Computed values

1. TlBaScCl6 (space group P-31c): r²SCAN+rVV10 E_f -2.34 eV/atom
2. Ca2RhPd3Ge4 (space group P-4m2): r2SCAN E_f -0.72 eV/atom